First-principles data

1. bismuth magnesium oxide BiMgO₃ [No. 14]: r²SCAN mean net atomic charge of Bi from Bader analysis 2.27 e, mean net atomic charge of Mg from Bader analysis 1.76 e, mean net atomic charge of O from Bader analysis -1.34 e